DFT results

CuNi₃Ge₂ (Imma) by r²SCAN => ε1 at 633 nm -2.4, imaginary permittivity ε″ at 633 nm 16
Ti4Cr3Mn5 (Amm2) by r²SCAN => magnetization M 0.00 Bohr magnetons per atom
Fe5NiIr4 (P4/mmm) by r²SCAN => resistivity–mean free path product along the worst axis 18.8 ×10⁻¹⁶ Ω m²
CdAl2SeS3 (P1), at 300 K by r²SCAN => frequency below which phonons contribute 50% of κL in 100 nm grains 47 cm⁻¹, frequency below which phonons contribute 90% of κL in 100 nm grains 138 cm⁻¹
Dy₂PmK₃S₆ (C2/m) by r²SCAN+rVV10 => mean atomic volume 25.9 Å³ per atom
Au3Ag6In2 (C2/m), (100) surface, 8.7 Å film by HSE12s (remark: doubtful) => D(E) averaged from about 0.2 eV below to about 0.2 eV above EF 0.220 states/eV per atom
scheelite-type HfSiO₄ (I4₁/a), holes in the valence band by r²SCAN + spin-orbit coupling => Seebeck coefficient (1e+18 cm⁻³ doping, 300 K) 715 μV/K, Seebeck coefficient (1e+19 cm⁻³ doping, 300 K) 517 μV/K, Seebeck coefficient (1e+20 cm⁻³ doping, 300 K) 321 μV/K, Seebeck coefficient (1e+21 cm⁻³ doping, 300 K) 144 μV/K
amorphous Al2O3, interstitial Li, mean over sites, Fermi level at the valence band's top, against bcc Li by r²SCAN (remark: the same calculation in HSE06 failed its lab check; a learned potential made the glass) => defect formation energy E_f in the +1 charge state -3.77 eV, defect formation energy E_f in the 0 charge state 0.59 eV
AlMgLa₃SrO₈ (Amm2) by r²SCAN => NLO coefficient d_powder 1.60 pm/V, maximum SHG coefficient d for parallel pump and harmonic polarizations 2.13 pm/V, Miller's ratio 0.047 pm/V
AlPd₃Sc₂ (P3̄m1) by r²SCAN => mean atomic volume 16.6 Å³ per atom
YbCo2 (Fd-3m) by r²SCAN => frequency of the most intense Raman mode 122 cm⁻¹
TiCaGe₂O₇ (C2) by r²SCAN => heat of formation -2.55 eV per atom
SrS₂(112) [I4/mcm]/SiO₂(100) [P4₁2₁2] heterostructure by r²SCAN+rVV10 with HSE06 band edges => barrier height for holes going from the film to the substrate 4.75 eV, barrier height for electrons going from the substrate to the film -0.43 eV
NbTlRbBr₆ (C2/c) by r²SCAN+rVV10 shifted to the HSE06 gap => long-wavelength refractive index 2.05, clamped-ion dielectric permittivity ε(∞) 4.21, refractive index at 589 nm 1.96, long-wavelength Δn 0.191, optical birefringence at 589 nm 0.132, direct absorption edge (α = 1 μm⁻¹) 1.45 eV
MnTlNaCl₅ (C2/c) by r²SCAN+U+rVV10 => E_hull 158 meV/atom, mass per unit volume 3.48 g/cc, spin-orbit-corrected formation energy per atom -1.325 eV per atom
Pd₃P₂S₈ (P3̄m1) by r²SCAN+rVV10 => calculated band gap energy Eg of the free-standing monolayer 2.12 eV
Sn₂PbZnP₃Sb (P1), under biaxial strain of +0.5% in the (100) plane by PET-OMAD-S (machine-learned potential) => lowest q = 0 optical phonon frequency ν_opt (minus sign if imaginary) 46.81 cm⁻¹
RhAsSe (Pca2₁) by r²SCAN => stiffness coefficient c44 75.1 GPa, stiffness coefficient c55 75.8 GPa, stiffness coefficient c66 75.8 GPa
Sr4S3O (C2/m) by DD-PBE0 => calculated band gap 3.73 eV
Rb2Sn2(NH3) (P21/c) by r²SCAN+rVV10 => E_hull 0.0 meV/atom, atomization energy per atom 2.94 eV per atom, mass per unit volume 3.66 g/cc, spin-orbit-corrected formation energy per atom -0.387 eV per atom
Ti₄ZrN₆ (Cmcm) by GGA-PBEsol => modulus of rigidity 170 GPa, Young's modulus of elasticity 420 GPa
FeHBr₄ (Cc) by r²SCAN+U+rVV10 shifted to the HSE06 gap => index of refraction at 589 nm for light polarized perpendicular to the ab-plane 2.02, n (E ∥ a, λ = 589 nm) 2.06, real part of the refractive index for E ∥ b at 589 nm 2.23
Ru(0001) on a corundum-structured In₂O₃(0001) substrate by r²SCAN+rVV10 with HSE06 band edges => barrier height ΦBn -0.0874 eV
Ga₂Au₃Cu₄ (C2/m) by r²SCAN => number of electrons in occupied 3d states per Cu atom 9.8, normalized first moment of the occupied Cu 3d projected density of states about EF -2.96 eV, number of electrons in occupied 5d states per Au atom 9.7, normalized first moment of the occupied Au 5d projected density of states about EF -5.24 eV, number of electrons in occupied 4s states per Ga atom 1.3, normalized first moment of the occupied Ga 4s projected density of states about EF -7.22 eV
monolayer InSe on TiS2 by r²SCAN+rVV10 with HSE06 band edges (remark: this method failed a lab check: a barrier's change between two contacts, against spectra) => barrier height ΦBn 1.711 eV, barrier height ΦBp 0.701 eV
(010)-oriented MoZn₃N₄ surface (Pmn2₁) by r²SCAN => surface ionization energy 5.54 eV
Ba6N3Br2Cl (P-3m1) by r²SCAN+rVV10 => number of electrons in occupied 3p states per Cl atom 5.7, DOS-weighted average of E − E_VBM over occupied Cl 3p states -4.79 eV
La2ZnO4 (Pnma) by HSE => calculated smallest direct gap 4.39 eV, calculated band gap in the presence of spin-orbit coupling 4.35 eV
Ca₄GeO₆ (R3̄c) by G0W0@r²SCAN (with r²SCAN's spin-orbit coupling added) => calculated minimum direct band gap (G0W0+SOC) 6.24 eV, calculated G₀W₀+SOC gap difference Eg(direct) − Eg(fundamental) 0.19 eV
YP₇ (P2₁/c) by r²SCAN => E_hull 49 meV/atom, atomization energy per atom 3.92 eV per atom, mass per unit volume 3.30 g/cc
ordered Cd₀.₁₂₅Hg₀.₁₂₅Zn₀.₇₅Te (Cm) by HSE => calculated largest gap near EF 1.503 eV, calculated HOMO-LUMO gap 1.503 eV
ZnSb2O4 (P42/mbc) by r²SCAN => me* (DOS) 4.0 mₑ, conduction-band effective DOS at 300 K 2e+20 per cm³, spacing of the two lowest CBs 0.00 eV, mh 2.1 mₑ, m*_DOS,h 5.8 mₑ, VB effective density of states at 300 K 3.5e+20 per cm³